B2Fe5Si in I4/mcm, #140 / PET-OMat-S (machine-learned potential) / volume of the conventional unit cell 310.1 Å³ / number of atoms in the cell 32
rock-salt GaTe / r2SCAN meta-GGA / volume of the conventional unit cell 201.3 Å³ / number of atoms in the cell 8 / volume per atom 25.16 Å³
AuBaPb in P-6m2, #187 / r2SCAN meta-GGA / volume of the conventional unit cell (6 atoms) 188.3 Å³
Ge6SSe4Te in P3m1, #156 / r2SCAN meta-GGA / volume of the conventional unit cell 286.9 Å³ / number of formula units Z 1 / volume per atom 23.91 Å³
CuRh3 in Pmmm, #47 / GGA-PBEsol / volume of the conventional unit cell 52.56 Å³ / number of formula units Z 1
CdHgSe2 in P3m1, #156 / r2SCAN meta-GGA / volume of the conventional unit cell 117.2 Å³ / number of formula units Z 1
Ge4Sc2Y in Immm, #71 / GGA-PBEsol / volume of the conventional unit cell 271.7 Å³ / number of formula units Z 2
CaO2TeTi in P3m1, #156 / r2SCAN meta-GGA / volume of the conventional unit cell (5 atoms) 82.49 Å³
TiNi6Sb in P4/mmm / MACE-MPA-0 (machine-learned potential) / volume of the conventional unit cell (8 atoms) 98.88 Å³ / volume per atom 12.36 Å³
AlTi in Cmcm, #63 / PET-OMat-S (machine-learned potential) / volume of the conventional unit cell (8 atoms) 132.5 Å³
Ca3Se4Sn in R-3m, #166 / r2SCAN meta-GGA / volume of the conventional unit cell (hexagonal axes, 24 atoms) 639.8 Å³
Al4CaIrSi2 in P4/mmm, #123 / HSE06 hybrid DFT / volume of the conventional unit cell (Z = 1) 143.4 Å³
As3CsMn4 in P4/mmm, #123 / r2SCAN meta-GGA / volume of the conventional unit cell (Z = 1) 190.2 Å³
Ag2GeIn2O6 in C2/m, #12 / r2SCAN meta-GGA / volume of the conventional unit cell (Z = 2) 320.2 Å³ / volume per atom 14.55 Å³
Ni2Si3 in Pnma, #62 / r2SCAN meta-GGA / volume of the conventional unit cell 258.4 Å³ / number of atoms in the cell 20 / volume per atom 12.92 Å³
Ge4K3Pt in Pmmn, #59 / r2SCAN meta-GGA / volume of the conventional unit cell 472.2 Å³ / number of atoms in the cell 16
PtCoPd in I4mm / MACE-MPA-0 (machine-learned potential) / volume of the conventional unit cell (Z = 2) 85.18 Å³
Cd2Cl6Sr in C2/m, #12 / DFT-LDA / volume of the conventional unit cell 473.2 Å³ / number of atoms in the cell 18
FTl in Pm-3m, #221 / r2SCAN meta-GGA / volume of the conventional unit cell (2 atoms) 37.88 Å³ / volume per atom 18.94 Å³
V2Ir3Ga in P4/mmm / GGA-PBEsol / volume of the conventional unit cell 81.37 Å³ / number of formula units Z 1
I6MgRbSb in P312, #149 / r²SCAN-L / volume of the conventional unit cell 407.7 Å³ / number of formula units Z 1
AlCo10Mo in R-3, #148 / GGA-PBEsol / volume of the conventional unit cell (hexagonal axes) 389.0 Å³ / number of formula units Z 3
Li3N4Ni4Sr3 in Immm, #71 / DFT-LDA / volume of the conventional unit cell 441.3 Å³ / number of formula units Z 2 / volume per atom 15.76 Å³
Nb3P2 in P4/mbm / OFR2 / volume of the conventional unit cell 152.8 Å³ / number of formula units Z 2